Q: What does PBEsol+DMFT give for Co<sub>4</sub>AlTi<sub>3</sub> (Im-3m, #229)?
A: The Sommerfeld coefficient γ is 44.304 mJ/(mol K²).

Q: What does PBEsol+DMFT give for Co5Ni3 (Cmmm) (+2.25% uniaxial strain along [100], other dimensions held)?
A: The Sommerfeld coefficient γ is 180.32 mJ/(mol K²).

Task: estimate the PBEsol+DMFT result for the (101) surface of CoYSb<sub>2</sub> (P4/nmm, #129) (d<sub>slab</sub> = 7.8 Å).
Answer: Sommerfeld coefficient γ 14.464 mJ/(mol K²)

Q: What does PBEsol+DMFT give for TiCo2P2 (P-3m1)?
A: The Sommerfeld coefficient γ is 12.885 mJ/(mol K²).